Simulation summary

Formula & Space group & Method & Result \\
\hline
LiBeP & #216 & r²SCAN+D3(BJ) & unit cell volume 152.5 Å³; number of formula units Z 4 \\
ZrPtCuAl & #216 & HSE06 hybrid DFT & volume of the unit cell 254.2 Å³; number of atoms in the cell 16 \\